Na3Dy(BO3)2 (space group P212121) was studied in r²SCAN, where its conventional cell volume (48 atoms) equals 587.0 Å³.

K2Na7Sb3 (space group P63/mmc) was studied in HSEsol, where its unit-cell volume (Z = 2) equals 748.1 Å³.

Pt4Ge (space group I4/mmm) was studied in r²SCAN, where its cell volume V (Z = 32) equals 2574 Å³.

V2W2O11 (vanadium tungsten oxide) (space group #19) was studied in r2SCAN+U, where its unit cell volume (60 atoms) equals 849.0 Å³.

PbCdTe2 (space group R-3m) was studied in MACE-MPA-0 (machine-learned potential), where its unit cell volume (hexagonal axes, Z = 3) equals 382.5 Å³ and its volume per atom equals 31.87 Å³.

Hg3AsSe4Br (space group #186) was studied in r2SCAN+rVV10, where its unit cell volume equals 493.6 Å³ and its number of atoms in the cell equals 18.

Zn3CdS3Se (space group #8) was studied in GGA-PBEsol, where its unit cell volume equals 341.4 Å³ and its number of formula units Z equals 2.

Within LDA, InAl2NP2 (space group #119) is found to have a volume of the unit cell of 208.0 Å³ and a number of formula units Z of 2.

Ac2O2BrCl (space group #99) was studied in GGA-PBEsol, where its volume of the unit cell equals 130.2 Å³ and its number of formula units Z equals 1.

GaGeO3 (space group P-31m) was studied in r²SCAN, where its cell volume (Z = 2) equals 124.3 Å³.

TaPd2Se4 (tantalum palladium selenide) (space group #12) was studied in r2SCAN+rVV10, where its cell volume V equals 591.6 Å³ and its number of atoms in the cell equals 28.

Within r²SCAN, Mo2AsS2 (space group #11) is found to have a unit-cell volume (10 atoms) of 172.6 Å³.

Within r²SCAN, Rh3Sn4 (space group C2/m) is found to have a unit cell volume (Z = 2) of 280.1 Å³ and a volume per atom of 20.01 Å³.

vulcanite CuTe (space group Pmmn) was studied in vdW-DF2, where its unit cell volume equals 108.5 Å³ and its number of atoms in the cell equals 4.

Within GGA-PBEsol, Zr2As (space group P4/nmm) is found to have a unit cell volume (6 atoms) of 115.2 Å³.

Within PET-OMat-S (machine-learned potential), Heusler VCo2Ga is found to have a cell volume V of 191.4 Å³, a number of atoms in the cell of 16 and a volume per atom of 11.96 Å³.

LaGa3Al4O12 (lanthanum gallium aluminum oxide) (space group #8) was studied in r²SCAN, where its unit cell volume equals 460.0 Å³ and its number of atoms in the cell equals 40.

Hf6Fe5Ir (space group Cmmm) was studied in r²SCAN, where its unit cell volume equals 380.6 Å³, its number of atoms in the cell equals 24 and its volume per atom equals 15.86 Å³.

Mg2Hf2Mn (space group I4/mmm) was studied in PET-OMat-S (machine-learned potential), where its volume of the unit cell equals 198.3 Å³ and its number of atoms in the cell equals 10.

BeGa2Te4 (beryllium gallium telluride) (space group #82) was studied in r²SCAN, where its unit-cell volume (14 atoms) equals 404.7 Å³.

Within GGA-PBEsol, GaSbP6 (space group #160) is found to have a conventional cell volume (hexagonal axes, 24 atoms) of 449.2 Å³.

ThTeIF (space group #11) was studied in r2SCAN+D4, where its volume of the unit cell equals 249.5 Å³ and its number of formula units Z equals 2.

HfSn2O6 (hafnium tin oxide) (space group #14) was studied in r2SCAN+rVV10, where its volume of the unit cell equals 428.4 Å³ and its number of formula units Z equals 4.

Within SG4, LiMgCl2Br (space group #11) is found to have a unit cell volume of 221.9 Å³ and a number of atoms in the cell of 10.